According to isotropic Eliashberg theory in r2SCAN, trigonal TiNi3Al2 in P-3m1, #164 (spin-orbit: if heavy) has a r2SCAN superconducting transition temperature from isotropic Eliashberg theory including any spin-orbit correction of 0.0 K.

At the isotropic Eliashberg theory in r2SCAN level, KCo2P2 in I4/mmm shows a r2SCAN superconducting transition temperature from isotropic Eliashberg theory including any spin-orbit correction of 0.0 K.